First-principles data

crystal & symmetry & case & functional & E$_f$ [eV atom⁻¹] \\
\hline
C18H20O2 & P-1 & - & r²SCAN+rVV10 & -0.16 \\
Sc$_4$Cr$_2$In$_3$C$_3$ & C2/c & - & r²SCAN & -0.46 \\
ordered LaNi$_2$As$_{1.5}$P$_{0.5}$ & P-4m2 & - & r²SCAN & -0.96 \\
C$_{22}$H$_{24}$O$_4$S$_2$ & P-1 & - & r²SCAN+rVV10 & -0.18 \\
TaIrCoZn & F-43m & - & GGA-PBEsol & -0.37 \\
Fe2NdSi2 & I4/mmm & - & r²SCAN & -0.52 \\
GdScS$_3$ & Pnma & - & r²SCANh & -2.33 \\
KHIF & Cm & - & r²SCAN+rVV10 & -1.68 \\
CsZnBiBr$_6$ & P-31c & - & HSE & -1.18 \\
MgAlY6C2 & P4/mmm & 2 + 2 superlattice & GGA-PBEsol & -0.34 \\
Pd$_2$AuBi$_2$ & Immm & - & r²SCAN & -0.15 \\
MnNi$_{15}$As$_4$ & P4/mmm & - & r²SCAN & -0.14 \\